| compound | method | remark | result |
|---|---|---|---|
| C₄₉-TiSi₂/Si(111) Schottky junction | r2SCAN with HSE06 band edges | this method failed its lab check | Schottky barrier Φ_n 0.47 eV; Schottky barrier Φ_p 0.65 eV |
| film of CuZn(110) on 4H-type SiC(101̄0) | r2SCAN+rVV10 with HSE06 band edges | - | Schottky barrier Φ_n 1.76 eV |
| PdGa₅/GaN(0001) Schottky junction | r2SCAN with HSE06 band edges | this method failed its lab check | Schottky barrier Φ_n 0.93 eV; Schottky barrier Φ_p 2.22 eV |
| NbAu₂/Si(111) Schottky junction | r2SCAN with HSE06 band edges | this method failed its lab check | Schottky barrier Φ_n 0.55 eV; Schottky barrier Φ_p 0.57 eV |
| HfSi2 on InP(110) | r2SCAN with HSE06 band edges | this method failed a lab check: a barrier's change between two contacts on one III–V crystal; this method failed a lab check: a barrier's change between two nitrides or other such compounds on Si or Ge | Schottky barrier Φ_n 0.41 eV; Schottky barrier Φ_p 0.93 eV |
| ScCo/F-terminated diamond(110) Schottky junction | r2SCAN with HSE06 band edges | this method failed its lab check | Schottky barrier Φ_n 3.24 eV; Schottky barrier Φ_p 2.06 eV |
| Im3̄m W(110) on a C2/c SrGa₄O₇(001) substrate | r2SCAN+rVV10 with HSE06 band edges | this method failed a lab check: a barrier's change between two metals on one substrate | Schottky barrier Φ_n 0.658 eV; Schottky barrier Φ_p 3.72 eV |
| P6̄m2 NbN(101̄0) on a P4mm PbTiO₃(100) substrate | r2SCAN+rVV10 with HSE06 band edges | this method failed a lab check: a barrier's change between two metals on one substrate | Schottky barrier Φ_n 0.39 eV; Schottky barrier Φ_p 2.46 eV |
| monolayer WS₂/ZrSiS interface | r2SCAN+rVV10 with HSE06 band edges | this method failed a lab check: a barrier's change between two contacts, against spectra | Schottky barrier Φ_n 1.07 eV; Schottky barrier Φ_p 1.00 eV |
| Pm3̄m HoHg(110) on a R3̄c AlF₃(011̄2) substrate | r2SCAN+rVV10 with HSE06 band edges | this method failed a lab check: a barrier's change between two metals on one substrate; 4f levels left out | Schottky barrier Φ_n 2.34 eV; Schottky barrier Φ_p 8.40 eV |
| Fm3̄m Ag(110) on an Ia3̄ Sc₂O₃(110) substrate | r2SCAN+rVV10 with HSE06 band edges | this method failed a lab check: a barrier's change between two metals on one substrate | Schottky barrier Φ_n 2.24 eV; Schottky barrier Φ_p 3.45 eV |
| Pt₂Si/Si(110) Schottky junction, with In segregated at the interface | r2SCAN with HSE06 band edges | this method failed its lab check | Schottky barrier Φ_n 0.70 eV; Schottky barrier Φ_p 0.41 eV |
| monolayer PdS2 on Cd(0001) | r2SCAN+rVV10 with HSE06 band edges | this method failed a lab check: a barrier's change between two contacts, against spectra | Schottky barrier Φ_n 0.436 eV; Schottky barrier Φ_p 1.80 eV |
| Fm-3m LaS(100) on Imm2 SrSi6N8(100) | r2SCAN+rVV10 with HSE06 band edges | this method failed a lab check: a barrier's change between two metals on one substrate | Schottky barrier Φ_n 1.60 eV; Schottky barrier Φ_p 2.84 eV |
| HfPt3 on β-Ga2O3(100) | r2SCAN with HSE06 band edges | this method failed its lab check | Schottky barrier Φ_n 0.85 eV; Schottky barrier Φ_p 3.34 eV |
| I4/mcm Ta5Si3(101) on P3221 SiO2(10-10) | r2SCAN+rVV10 with HSE06 band edges | this method failed a lab check: a barrier's change between two metals on one substrate | Schottky barrier Φ_n 3.43 eV; Schottky barrier Φ_p 4.44 eV |